{"formula": "tetragonal Ti2NbSb", "sg": "P4/mmm", "xc": "DFT (PBEsol)", "mean atomic volume [Å³ per atom]": 18}
{"formula": "cubic Ba3GeO5", "sg": "P-43m", "xc": "rigid-ion Morse (force field)", "mean atomic volume [Å³ per atom]": 20}
{"formula": "orthorhombic ScCu3", "sg": "Pmmn", "xc": "r2SCAN meta-GGA", "mean atomic volume [Å³ per atom]": 14}
{"formula": "rhombohedral Co4Pd", "sg": "R-3m", "xc": "DFT (PBEsol)", "mean atomic volume [Å³ per atom]": 11}